Q: What does r2SCAN+U give for MgGa2VO6 (P1)?
A: The Curie temperature is 5.3 K, the mean field temperature is 7.9 K, the Curie Weiss temperature is 7.9 K, the magnon bandwidth is 7.7 meV, the spin wave stiffness is 11 meV Å² and the exchange stiffness is 0.04 pJ/m.

Task: estimate the r2SCAN meta-GGA result for Tl2SnSe4 (Ama2).
Answer: calculated band gap 1.2 eV

Q: What does r2SCAN+U+rVV10 give for RbWCl6 (C2/c)?
A: The sizes of spin moments (with spin-orbit coupling, W) is 0.62 μB.

Q: What does r2SCAN meta-GGA give for NiPd3Te2 (Ibam)?
A: The width of hyperbolic range is 0.00 eV and the mean interband ε2 from 800 to 2500 nm is 31.

Q: What does r2SCAN+rVV10 with HSE06 band edges give for Zn on Hg's site in MgHgZn2Se4 (I-42m) (in the growth that favours it most)?
A: The formation energy with Fermi level in mid gap is -0.03 eV.

Q: What does r2SCAN+rVV10 give for Rb3Pa2Se5Cl2 (I4/mmm)?
A: The band centre from the Fermi level (filled shells, Se 4p) is -2.94 eV, the electrons per atom (filled shells, Cl 3p) is 5.5 and the band centre from the Fermi level (filled shells, Cl 3p) is -4.79 eV.

Q: What does Boltzmann equation in the hybrid HSE06 give for Cu2CdSiTeSe3 (Cm)?
A: The share of the lattice thermal conductivity that is tunnelling between modes at 300 K by the Boltzmann equation in HSE06 is 3.47 %, the ratio of the best direction's lattice thermal conductivity to the worst's at 300 K by the Boltzmann equation in HSE06 is 1.13, the lattice thermal conductivity in HSE06 at 300 K in the worst direction is 2.86 W/(m K), the mean width of the phonons, as a share of their frequency, at 300 K by the Boltzmann equation in HSE06 is 3.44 % and the mean lattice thermal conductivity at 300 K by the Boltzmann equation in HSE06 is 3.09 W/(m K).

Q: What does r2SCAN meta-GGA give for AuSn4Sb (Cmcm)?
A: The states at Fermi level with spin-orbit coupling is 0.42 per eV per atom.

Task: estimate the r2SCAN+U+rVV10 result for RbPbTiCl6 (P1).
Answer: magnetisation 0.049 T

Q: What does r2SCAN meta-GGA give for GeSi15 (P1)?
A: The electron mass (at 10° from the normal to the bc plane) is 0.27 m_e and the electron mass (across that direction) is 0.26 m_e.

Task: estimate the r2SCAN meta-GGA result for CaAu9Bi2 (P63/mmc).
Answer: states at the Fermi level per eV per atom of its element (Ca 3d) 0.25, states at the Fermi level per eV per atom of its element (Au 5d) 0.071, states at the Fermi level per eV per atom of its element (Bi 6s) 0.024 and states at the Fermi level per eV per atom of its element (Bi 6p) 0.63

Task: estimate the r2SCAN meta-GGA result for Rh5Ir6Zn (Immm).
Answer: volume 14 Å³ per atom

Task: estimate the r2SCAN meta-GGA result for BaTeF6 (Fdd2).
Answer: strongest Raman line 593 cm-1, strongest Raman line percent of area 20, strongest Raman line efficiency 42 ×10⁻⁹ per cm per sr, total Raman efficiency 210 ×10⁻⁹ per cm per sr and mean electronic permittivity 2.44

Q: What does HSE06 hybrid DFT give for K4Y3PuSe8 (R-3m)?
A: The calculated band gap is 2.2 eV.

Task: estimate the DFT (PBEsol) result for CrRh12Zn3 (P4/mmm).
Answer: density of states within about 0.4 eV of the Fermi level 1.091 states/eV per atom, spin polarisation near the Fermi level 5.06 %, shear modulus (Hill average) 103.7 GPa, Young's modulus (Hill average) 273.1 GPa, elastic constant C11 338.4 GPa and elastic constant C12 207.4 GPa

Task: estimate the r2SCAN and HSE06 result for SrIrTeO6 (P312) (remark: signs depend on the cell's orientation).
Answer: piezoelectric strain coefficient (d14) -2.1 pC/N and piezoelectric strain coefficient (d22) -1.3 pC/N

Task: estimate the HSE06 hybrid DFT result for a nitrogen monovacancy (VN) in beta-tantalum oxynitride (P21/c).
Answer: transition level above valence band (+3/+1) 1.78 eV and transition level below conduction band (+3/+1) 1.37 eV

Task: estimate the r2SCAN+U+rVV10 result for SnVI4 (C2/m).
Answer: net moment 0.5 μB per atom

Task: estimate the rev-vdW-DF2 result for LaPdSn2Si (I4mm).
Answer: density of states within about 0.2 eV of the Fermi level 0.295 states/eV per atom

Q: What does r2SCAN meta-GGA give for Ti2Cr4Si5 (Ibam) (remark: metallic, and in good metals electrons carry most of the heat)?
A: The bulk over shear modulus is 1.20, the longitudinal sound speed is 8.00 km/s, the transverse sound speed is 5.03 km/s, the mean sound speed is 5.54 km/s, the Debye temperature is 706 K and the minimum lattice thermal conductivity is 1.8 W/(m K).

Task: estimate the r2SCAN+rVV10 result for CuGaGeP3 (Pnnm).
Answer: density 4.35 g/cm³, energy above competing phases 64 meV/atom, cohesive energy 3.85 eV/atom and states at Fermi level 0.10 per eV per atom

Q: What does WC give for SrRh2Bi2(100) surface (P21/m) (9.6 Å film) (remark: doubtful: it includes the strain energy of another functional's geometry)?
A: The surface energy is 0.7 J/m².

Task: estimate the r2SCAN meta-GGA result for HgZn2PuO6 (P1).
Answer: effective density of valence states at 300 K 2.9e+20 per cm³, distance to the next valence band of its spin 0.29 eV and distance to the valence top of the other spin 0.39 eV

Q: What does r2SCAN meta-GGA give for KCa2(HPO4)(H2PO4)3·2H2O (P1)?
A: The electron density of states mass is 0.54 m_e, the effective density of conduction states at 300 K is 1e+19 per cm³, the distance to the next conduction band is 1.03 eV, the hole density of states mass is 22 m_e, the effective density of valence states at 300 K is 2.5e+21 per cm³ and the distance to the next valence band is 0.04 eV.

Task: estimate the HSE06 hybrid DFT result for La on Ca's site in CaMg(AsO4)F (C2/c).
Answer: transition level above valence band (+1/-1) 5.25 eV and transition level below conduction band (+1/-1) 1.07 eV

Q: What does SCAN give for Cd2SnSiAs4 (Ama2) (remark: doubtful: it includes the strain energy of another functional's geometry)?
A: The energy of formation is -0.1 eV per atom.

Task: estimate the r2SCAN shifted to the HSE06 gap result for Y4Ge3S12 (R3c).
Answer: refractive index at 589 nm (across c) 2.71 and refractive index at 589 nm (along c) 2.72

Task: estimate the r2SCAN with HSE06 band edges result for a barium self-interstitial (Ba_i) in BaAl4S7 (Pmn21) (in the growth that favours it most) (remark: further charges may be stable).
Answer: formation energy with Fermi level at valence band top (charge +2) -0.58 eV, formation energy with Fermi level at valence band top (charge +1) 2.64 eV and formation energy with Fermi level at valence band top (charge 0) 6.22 eV

Task: estimate the HSE06 hybrid DFT result for AlRhO4 (I41md).
Answer: sizes of the largest moments within atomic spheres (Rh) 0.81 μB and sizes of the largest moments within atomic spheres (O) 0.20 μB

Q: What does r2SCAN meta-GGA give for pekovite (SrSi2B2O8)?
A: The elastic constant (C11) is 113 GPa, the elastic constant (C12) is 84.7 GPa, the elastic constant (C13) is 36.1 GPa, the elastic constant (C22) is 225 GPa, the elastic constant (C23) is 70.5 GPa and the elastic constant (C33) is 228 GPa.

Task: estimate the r2SCAN+rVV10 result for CuAuAs2Te2 (P21/c).
Answer: lattice thermal conductivity in its best direction at 300 K by the Boltzmann equation in r2SCAN 2.15 W/(m K)

Task: estimate the HSE06 hybrid DFT result for Sr2Hf3O8 (C2/m).
Answer: calculated band gap 6.0 eV